Task: estimate the DFT (r2SCAN) result for hexagonal WC (temp. 300 K) (remark: metallic, and in good metals electrons carry most of the heat; the lattice part leaves out scattering by electrons, so may be too high).
Answer: electronic thermal conductivity by Wiedemann Franz at 300 K 57 W/(m K), lattice thermal conductivity (a) 400 W/(m K), lattice thermal conductivity (b) 400 W/(m K) and lattice thermal conductivity (c) 450 W/(m K)
When it is measured, the thermal conductivity is 1.21 W/(cm K) (simple hexagonal) and the thermal conductivity is 120 W/(m K) (293 K).

Q: What does DFT (r2SCAN) give for the manganese iridium palladium silicide Mn$_{4}$Ir$_{2}$Pd$_{4}$Si in #107?
A: The magnetic moment is 0.0 μB per atom.

Task: estimate the r2SCAN+rVV10 result for intermetallic ZrAuIn in #194.
Answer: density of states within about 0.2 eV of the Fermi level 0.314 states/eV per atom

Task: estimate the r2SCAN with HSE06 band edges result for Mo substituting for Sr in cubic SrTiO$_{3}$ (remark: further charges may be stable; The perfect crystal gains by a distortion that a defect or a carrier set off in another calculation, so it is probably unstable at 0 K, and these numbers are for the undistorted form).
Answer: relaxation energy (hole capture at charge +3) 0.89 eV, mean phonon energy (hole capture at charge +3) 61 meV and lower bound on the Huang Rhys factor (hole capture at charge +3) 14.5